crystal; symmetry; case; theory; remark; result; experiment
Na1 Pd1; R-3m; -; r2SCAN; -; net moment 0.00 μB per atom; -
Co1 Se1 Te1 Y1; P3m1; -; PBEsol; -; energy of formation -0.76 eV per atom; -
VMo2NiB3; Cmcm; -; r2SCAN+rVV10, from the Fermi surface; -; mean plasma frequency 2.27 eV; -
Zn5SSe3Te; Imm2; (010) surface, 8.0 Å film; SevenNet-l3i5 (machine-learned potential); -; surface energy 0.31 J/m²; -
CsH; Cmcm; temperature: 600, bands: hse06, doping: 20; Boltzmann transport at a constant relaxation time (r2SCAN's bands fitted to HSE06's, with spin-orbit coupling); -; "Seebeck coefficient with 10²⁰ holes per cm³ at 600 K from the bands alone 308 μV/K; conductivity mass with 10²⁰ holes per cm³ at 600 K 1.18 mₑ; complexity factor with 10²⁰ holes per cm³ at 600 K 3.1; peak power factor with holes at 600 K for 10 fs 37.4 μW/(cm K²); peak power factor with holes at 600 K for 10 fs along the best axis 58.2 μW/(cm K²); ratio of the best axis's peak power factor with holes at 600 K to the worst axis's at that doping 2.7"; -
Hg1 I5 La1; Pm; -; r2SCAN+rVV10, averaged at 300 K; -; mean hole mass 0.82 mₑ; -
Li2SeO4·H2O; P21; -; r2SCAN; -; "density 2.60 g/cm³; energy above competing phases 2 meV/atom; cohesive energy 3.87 eV/atom"; density = 2.56 g/cm³ (298 K)
Al1 Mo1 Ru2; Fm-3m; -; PBEsol; -; lowest optical phonon at the zone centre (negative if imaginary) 149.1 cm⁻¹; -
F10 Mn3 Pd2; Pbcn; -; r2SCAN+U; -; "largest atomic moment 4.19 μB; magnetisation 0.00 T; lead of parallel spins over the best other order -77 meV per magnetic atom"; -
Cs1 In1 Te4 Zn2; Ama2; -; r2SCAN; -; "density 4.99 g/cm³; cohesive energy 2.58 eV/atom"; -
Hf1 N1 Ta1; P4/nmm; -; PBEsol; -; lowest optical phonon at the zone centre (negative if imaginary) 82.33 cm⁻¹; -
Po6 Sr1 Te2; P21; -; r2SCAN; -; net moment 0.00 μB per atom; -
VTaNbC3; I4mm; -; PET-OMAD-S (machine-learned potential); -; lowest optical phonon at the zone centre (negative if imaginary) 136.1 cm⁻¹; -
TaIrCo2; P4/mmm; -; r2SCAN; -; "resistivity times mean free path, ρλ (in the basal plane) 12.56 10⁻¹⁶ Ω m²; resistivity times mean free path, ρλ (along c) 10.33 10⁻¹⁶ Ω m²"; -
monoclinic copper(II) fluoride; -; -; HSE06; -; computed band gap 4.75 eV; -
KF; Fm-3m; +3% biaxial strain in the (001) plane; PW91; -; "energy relative to the unstrained cell 7.129 meV/atom; mean in-plane stress, positive in tension 1.750 GPa"; -
Cu2 Ga1 Pt3; C2/m; -; r2SCAN; -; "density 15.37 g/cm³; energy above competing phases 207 meV/atom; cohesive energy 4.82 eV/atom; states at Fermi level 0.51 per eV per atom"; -
rubidium hexafluorobromate (RbBrF6); R-3m; -; HSE06; -; computed band gap 5.16 eV; -
La1 Zn1; Pm-3m; -; PBEsol; without LO-TO splitting; top optical phonon 123 cm⁻¹; -
C2 Gd1 Ni1; Cc; -; r2SCAN; -; "largest atomic moment 6.97 μB; magnetisation 0.00 T; size of the spin polarisation at Fermi level 0.0 %; lead of parallel spins over the best other order -5 meV per magnetic atom"; -
Be1 O6 V2; I4/mmm; -; r2SCAN+U; -; computed band gap 3.03 eV; -
Ge1 S3 Sc1; P-31m; -; r2SCAN+rVV10; -; net moment 0.00 μB per atom; -
Co4 Ge3 Mn3 Rh2; P-3m1; -; r2SCAN; -; energy of formation -0.36 eV per atom; -
As1 S1 Th1; P4/nmm; -; r2SCAN+rVV10; -; "density 8.41 g/cm³; cohesive energy 5.98 eV/atom; states at Fermi level 0.33 per eV per atom"; -
Ge1 Se1 U1; I4/mmm; -; r2SCAN; the crystal is unstable; energy given off in reacting with ice 2.82 eV per molecule; -
In2 Na1; Cmcm; -; phonons alone in r2SCAN, at 300 K; -; mean free path of electrons at 300 K in r2SCAN 6.9 nm; -
C3 Ge1 Pb4; P-4m2; neutral antisite C on the Pb sublattice (next to 2 C), 32-atom cell, from the pure elements; PET-OMAD-S (machine-learned potential); -; defect formation energy -1.01 eV; -
Ge3 K1 Nb1 O9; P-6c2; -; r2SCAN+rVV10; -; energy of formation -2.17 eV per atom; -
platinum diselenide (PtSe2); P63mc; -; r2SCAN+rVV10; -; "hole mass in the heaviest direction 1.58 mₑ; holes' distance to the next band at their edge 0.87 eV; electrons' least distance to the next band, among the states near their edge 1.09 eV; holes' least distance to the next band, among the states near their edge 0.56 eV; complexity factor of the holes 2.7"; -
Al1 Cu2 In1 S4; I-4; -; r2SCAN; -; "density 4.18 g/cm³; energy above competing phases 5 meV/atom; cohesive energy 4.00 eV/atom"; -
Bi2 Co1 Gd6; P-62m; -; r2SCAN; -; "density 9.17 g/cm³; energy above competing phases -8 meV/atom; cohesive energy 4.28 eV/atom; states at Fermi level 0.93 per eV per atom"; -
In6 Lu1 P7 S28; I-4; -; r2SCAN+rVV10; -; volume 24.2 Å³ per atom; -